{"compound": "Ca2Au7Zn", "space_group": "P-4m2", "method": "r2SCAN meta-GGA", "remark": "metallic, and in good metals electrons carry most of the heat", "bulk-to-shear modulus ratio": 9.55, "longitudinal speed of sound [km s⁻¹]": 2.95, "transverse elastic wave velocity v_t [km s⁻¹]": 0.89, "mean acoustic wave velocity [km s⁻¹]": 1.02, "Θ_D [K]": 110, "amorphous limit of the lattice thermal conductivity [W/mK]": 0.35}
{"compound": "Mg2ZnN2", "space_group": "I4/mmm", "system": "Zn-on-N antisite defect (Zn_N)", "method": "r²SCAN with HSE06 band edges", "remark": "further charges may be stable", "ε(+2/+3) − E_v [eV]": 0.72, "E_c − ε(+2/+3) [eV]": 0.61, "ε(+1/+2) − E_v [eV]": 1.03, "E_c − ε(0/+1) [eV]": 0.04}
{"compound": "Ni9Ga2As", "space_group": "P4/mmm", "method": "r2SCAN meta-GGA", "3d orbital population per Ni atom (occupied states)": 8.8, "mean energy of the filled nickel 3d states measured from the Fermi level [eV]": -2.03, "4s orbital population per Ga atom (occupied states)": 1.3, "mean energy of the filled gallium 4s states measured from the Fermi level [eV]": -7.48, "4p orbital population per Ga atom (occupied states)": 2.5, "mean energy of the filled gallium 4p states measured from the Fermi level [eV]": -4.41}
{"compound": "CaGe4O9", "space_group": "C2", "system": "La atom occupying a Ca lattice site (La_Ca), in the growth that favours it most", "method": "r²SCAN with HSE06 band edges", "defect formation energy E^f for a mid-gap Fermi level [eV]": -1.06}